Simulation summary

PET-OMAD-S (machine-learned potential) gives hafnium monosilicide (P63/mmc, hexagonal) a formation energy of -0.10 eV per atom. In experiments on HfSi (Pnma), the formation enthalpy is -34 kcal/mol (298 K, listed as formation energy).

r²SCAN predicts that Au2Ga2Al (P63/mmc, hexagonal) has a field gradient Vzz (Ga) of -2.24 ×10²¹ V/m², a field gradient's asymmetry (Ga) of 0.00, a quadrupole coupling size (Ga) of 9.25 MHz, a highest NQR line (Ga) of 4.63 MHz, a field gradient Vzz (Al) of 1.49 ×10²¹ V/m² and a field gradient's asymmetry (Al) of 0.00.